DFT results

formula  space group  case  functional  remark  result
orthorhombic Al₂GaInLa  Cmcm, No. 63  -  DFT-r2SCAN  -  cell volume per atom 22 Å3/atom
V2OS3  Pm  -  r2SCAN+rVV10  -  cell volume per atom 16 Å3/atom
orthorhombic AlGa₂In₃As₆  Pmm2, No. 25  -  r2SCAN+D3(BJ)-ATM  -  enthalpy of formation -0.4 eV per atom
RuRh3Al4  Pmmm  -  DFT-r2SCAN  -  real relative permittivity (n² − k²) at 633 nm 1.6; imaginary permittivity ε″ at 633 nm 16
monoclinic C₂H₂BrN₃Zn  P2₁/c, No. 14  -  r2SCAN+rVV10  -  energy above hull (E_hull) 115 meV atom⁻¹; cohesive energy per atom 4.44 eV per atom; ρ 2.69 g cm⁻³
Ba3PdAl10O20  C2/m  -  DFT-r2SCAN  -  Al rms displacement from equilibrium along a, ⟨u_a²⟩^(1/2), at 298 K 0.067 Å; r.m.s. amplitude of vibration of aluminum parallel to the b axis at 298 K 0.064 Å; √⟨u_c²⟩ of Al at 298 K 0.062 Å; O rms displacement from equilibrium along a, ⟨u_a²⟩^(1/2), at 298 K 0.085 Å; r.m.s. amplitude of vibration of oxygen parallel to the b axis at 298 K 0.079 Å; √⟨u_c²⟩ of O at 298 K 0.082 Å
tetragonal Al₈V₄Sc  I4/mmm, No. 139  -  DFT-r2SCAN  -  EFG tensor eigenvalue V_zz for Sc 2.43 ×10²¹ V/m²; quadrupole asymmetry parameter for scandium 0.00; absolute value of eQV_zz/h at the scandium nucleus 13.0 MHz; highest Sc NQR frequency 2.78 MHz; EFG tensor eigenvalue V_zz for V -5.48 ×10²¹ V/m²; quadrupole asymmetry parameter for vanadium 0.19
rhombohedral FeInB₂O₆  R-3, No. 148  +1% strain applied along the [11-20] axis  DFT-r2SCAN  not the ground state  largest atomic spin magnetic moment 4.132 Bohr magnetons; total energy per atom referenced to zero strain 0.813 meV atom⁻¹; σ (uniaxial, tension positive) 2.680 GPa
hexagonal InRhGd  P-62m, No. 189  -  DFT-r2SCAN  -  Gd 5d orbital occupancy per atom 2.0; centroid of the occupied Gd 5d PDOS (E_F = 0) -2.35 eV; Gd 4f orbital occupancy per atom 7.1; centroid of the occupied Gd 4f PDOS (E_F = 0) -5.19 eV; Rh 4d orbital occupancy per atom 8.5; centroid of the occupied Rh 4d PDOS (E_F = 0) -2.20 eV
Li4Mn3V(PO4)4  Pm  -  r2SCAN+U  -  modulus of elasticity in shear 49 GPa; Young's modulus of elasticity 125 GPa
SrPd2InGa  P4/nmm  -  DFT-r2SCAN  metallic, and in good metals electrons carry most of the heat  Pugh's ratio B/G 3.79; speed of longitudinal sound waves 3.84 km/s; transverse sound velocity 1.70 km/s; mean sound velocity v_m 1.91 km/s; Debye temperature (Θ_D) 205 K; minimum lattice contribution to the thermal conductivity 0.52 W m-1 K-1
triclinic C₁₆H₁₃Br₄N  P-1, No. 2  -  DFT-HSE06  -  theoretical band gap 3.4 eV
In0.3125Al0.5Ga0.1875N/Al0.4375Ga0.5625N on GaN(10−10)  -  -  HSE06 with spin–orbit coupling  -  conduction band offset ΔE_c (positive if lower in the first layer) 0.721 eV; theoretical energy gap of the first layer 2.783 eV; theoretical energy gap of the second layer 3.911 eV
orthorhombic FeIr₃  Cmcm, No. 63  biaxial ε_∥ = +2%, (001) plane  DFT-PBEsol  -  cell volume per atom 14 Å3/atom
tetragonal NbPrNaKO₅  P4/nmm, No. 129  -  DFT-r2SCAN  -  enthalpy of formation -2.9 eV per atom
Pb3SnS4  R-3m  -1.2% biaxial strain in the (0001) plane  DFT (LDA)  -  total energy per atom referenced to zero strain 2.025 meV atom⁻¹; ⟨σ_∥⟩ (tension positive) -1.139 GPa
orthorhombic IrHfSi  Pnma, No. 62  -  DFT-r2SCAN  -  B_0 228 GPa
monoclinic SnY₆As₂S₃  C2/m, No. 12  -  DFT-r2SCAN  -  average QTAIM atomic volume of Y 15.9 Å3; average QTAIM atomic volume of Sn 38.0 Å3; average QTAIM atomic volume of As 33.1 Å3; average QTAIM atomic volume of S 29.2 Å3
triclinic C₉H₁₀BF₄NO₂  P-1, No. 2  -  r2SCAN with spin–orbit coupling  -  r2SCAN band gap with spin-orbit coupling 2.96 eV
tetragonal SnPd₇As₂Te₂  I4/mmm, No. 139  -  DFT-r2SCAN  -  spectral reflectance R(λ) at 450 nm 62 %; spectral reflectance R(λ) at 550 nm 69 %; spectral reflectance R(λ) at 633 nm 69 %; spectral reflectance R(λ) at 650 nm 69 %
hexagonal SnCuGd₃S₇  P6₃, No. 173  -  DFT-HSE06  -  ion-clamped dielectric constant 6.67; refraction index 2.58; optical birefringence 0.022; normal-incidence reflectivity from ε_∞ 0.195; electronic contribution to the polarizability 40.9 Å³ per formula unit
amorphous O₆₆.₆₇Zr₃₃.₃₃  -  H_O  DFT-HSE06  this method missed its lab check; a learned potential made the glass  site-to-site standard deviation of the vertical transition level (0 → +1) relative to the valence band maximum 0.16 eV
cubic RhCo₄Ta  F-43m, No. 216  -  DFT-r2SCAN  -  second-order elastic constant C11 327 GPa; second-order elastic constant C12 183 GPa; second-order elastic constant C44 80.4 GPa
P63mc BeO(11-20) on I-42d SiO2(101)  -  -  r2SCAN+rVV10 with HSE06 band edges  -  valence band offset ΔE_v (positive if lower in the substrate) 0.0295 eV; conduction band offset ΔE_c (positive if lower in the substrate) 1.80 eV
orthorhombic BeZn₂O₃  Imm2, No. 44  -  DFT-r2SCAN  -  second-order elastic constant C44 98.4 GPa; second-order elastic constant C55 88.6 GPa; second-order elastic constant C66 33.7 GPa
MgPt2Ga  P4/mmm  -  PET-MAD-S 1.6 (machine-learned potential)  -  lowest Γ-point phonon frequency excluding acoustic modes (imaginary reported as negative) 63.56 cm⁻¹
rhombohedral ordered HgTe₀.₈Se₀.₂  R3m, No. 160  -  r2SCAN+rVV10  -  ρ 7.88 g cm⁻³; E_compound − E_competing phases 14 meV atom⁻¹; cohesive energy per atom 1.81 eV per atom; density of states at the Fermi level 0.01 per eV per atom
elpasolite-type N₂H₈NaInF₆  -  n-type conduction  HSE06 with spin–orbit coupling  -  Seebeck coefficient S at T = 900 K and doping concentration 1e+18 cm⁻³ -560 μV/K; Seebeck coefficient S at T = 900 K and doping concentration 1e+19 cm⁻³ -363 μV/K; Seebeck coefficient S at T = 900 K and doping concentration 1e+20 cm⁻³ -177 μV/K
tetragonal perovskite TiBaO₃  -  Ta_Ti, in the growth environment that most promotes this defect  r2SCAN with HSE06 band edges  further charges may be stable; By its imaginary polar vibration the perfect crystal would distort at 0 K, and these numbers are for the undistorted form  E_f(q = +1, E_F = E_VBM) -3.09 eV; E_f(q = 0, E_F = E_VBM) 0.22 eV
delafossite PtCoO₂ (0001) deposited on B1 cadmium oxide (100)  -  -  r2SCAN+rVV10  -  shortest interatomic distance across the interface 2.13 Å; interface dipole potential 1.78 eV
rhombohedral NpMg₃O₆  R-3, No. 148  -  r2SCAN+U  -  energy above hull (E_hull) 46 meV atom⁻¹; ρ 5.66 g cm⁻³
orthorhombic Al₃CuScY₂Ge₂  Amm2, No. 38  -  DFT-r2SCAN  -  average QTAIM atomic volume of Y 15.7 Å3; average QTAIM atomic volume of Sc 12.0 Å3; average QTAIM atomic volume of Cu 22.9 Å3; average QTAIM atomic volume of Al 14.6 Å3; average QTAIM atomic volume of Ge 29.5 Å3